First-principles data

When CeNi2Al3 (P6/mmm, hexagonal) is calculated with rVV10, the vL is 6.06 km s⁻¹, the transverse acoustic velocity is 3.53 km s⁻¹ and the Debye temperature is 458 K.
We ran DFT (r2SCAN) on Zn4Si (P-3m1, trigonal) (NM calculation) and found that its mass per unit volume is 6.66 g/cc, its atomization energy per atom is 1.97 eV/atom and its DOS at the Fermi level is 0.266 per eV per atom.
When a (010) slab of CsK2Br3 (Immm, orthorhombic) (10.3 Å thick) is calculated with r2SCAN+D4, the surface energy σ is 0.12 J/m².
When BiCu2TaO6 (Pbca, orthorhombic) (temperature: 300) is calculated with Boltzmann equation in PET-OMat, on a structure that the potential relaxed and DFT didn't, the mean phonon thermal conductivity κph at 300 K from the Peierls-Boltzmann equation with a learned interatomic potential is 1.40 W/(m K), the highest principal lattice thermal conductivity at 300 K from the Peierls–Boltzmann equation with a machine-learned force field is 1.67 W/(m K), the κL along the lowest-κ direction at 300 K (MLIP, BTE) is 1.20 W/(m K), the anisotropy factor κ_lat(max)/κ_lat(min) at T = 300 K from the BTE with MLIP force constants is 1.40, the average isotopically pure lattice thermal conductivity at 300 K (BTE, machine-learning potential) is 1.40 W/(m K) and the MLIP-predicted mean relative line width of the phonon modes at 300 K from the Peierls-Boltzmann equation is 2.97 %.